Computed values

HSE06 predicts that Pb3O4 [Pbam] has a cell volume of 244.6 Å³, a number of formula units Z of 2 and a volume per atom of 17.47 Å³.
r2SCAN gives cubic caesium cadmium chloride a cell volume of 145.3 Å³ and a number of atoms in the cell of 5.
SCAN+rVV10 gives hexagonal Li5Pd [P-62m, hexagonal] a cell volume (6 atoms) of 94.61 Å³.
r2SCAN gives cubic V3AlC [Pm-3m, cubic] a cell volume (Z = 1) of 63.30 Å³.